DFT results

We ran r²SCAN with HSE06 band edges on the oxygen vacancy in orthorhombic CaZnO2 (space group No. 33) (site 4a at 0.1 0.14 0.45, in the growth that favours it most) (remark: further charges may be stable) and found that its defect formation energy E^f for a mid-gap Fermi level is 1.11 eV.
We ran r²SCAN on Ti2Co3Ir3 (space group Pmmm) and found that its calculated energy gap including spin-orbit interaction is 0.00 eV.
We ran r²SCAN on a (110)-oriented spinel ZnSc2Se4 surface (a half-occupied layer of ScSe2 termination above ZnScSe2) and found that its direction-averaged surface stress (tensile positive) is -0.1 N/m.
When hexagonal YSc2B6 (space group No. 191) is calculated with r²SCAN (remark: metallic, and in good metals electrons carry most of the heat), the B/G ratio is 1.01, the longitudinal elastic wave velocity (vl) is 10.1 km s⁻¹, the transverse speed of sound is 6.60 km s⁻¹, the average sound velocity is 7.23 km s⁻¹, the θD is 974 K and the amorphous limit of the lattice thermal conductivity is 2.7 W m-1 K-1.
We ran HISS on tetragonal Ba2SeH2 (space group No. 139) (+1% biaxial strain in the (100) plane) and found that its volume per atom is 24 A^3/atom.
When orthorhombic CeAuOS (space group No. 67) is calculated with GGA-PBEsol, the ΔEf is -1.9 eV atom⁻¹.
We ran r²SCAN with spin–orbit coupling on beta-zirconium(II) iodide (remark: The undoped crystal's own electrons and holes change the coefficient by 10 μV/K or more up to 10¹⁸ per cm³ at 300 K, up to 10²⁰ at 600 K and up to 10²⁰ at 900 K, and the second set's often at heavier doping and lower temperature too. Those values, of which some even have their sign reversed, hang on the gap, and on giving electrons and holes the same relaxation time. r2SCAN usually makes a gap too narrow. HSE06 gives these bands a gap of 0.65 eV) and found that its undoped electrical conductivity over relaxation time at 300 K is 0.017 ×10¹⁸ per Ω m s, its undoped electrical conductivity over relaxation time at 600 K is 0.70 ×10¹⁸ per Ω m s and its undoped electrical conductivity over relaxation time at 900 K is 2.8 ×10¹⁸ per Ω m s.
We ran DFT-LDA on the (001) surface of LaNiGe2 (space group Pnma) (5.2 Å film) (remark: doubtful: it includes the strain energy of another functional's geometry) and found that its surface energy γ is 1.4 J m⁻².
We ran r²SCAN on LiCu3 (space group Pm-3m) and found that its volume per atom is 12 A^3/atom.
When monoclinic BiFeO3 (bismuth iron oxide) (space group No. 6) is calculated with PBEsol+DMFT (remark: not the ground state), the maximum dynamically screened moment of a d shell in the paramagnetic state is 4.688 Bohr magnetons and the max. instantaneous d moment is 4.717 Bohr magnetons.
We ran PBEsol with the coupling to phonons on orthorhombic TiIrGe (space group No. 62) and found that its electronic heat capacity coefficient γel is 11.15 mJ/(mol K²).
We ran PET-OMat-S (machine-learned potential) on cubic LiYAuAl (space group No. 216) and found that its lowest zone-center optical phonon frequency (negative if imaginary) is 135.2 cm^-1, its lattice thermal conductivity (κxx + κyy + κzz)/3 at 300 K is 3.611 W m-1 K-1 and its average lattice thermal conductivity of the isotopically pure crystal at 300 K is 3.627 W m-1 K-1.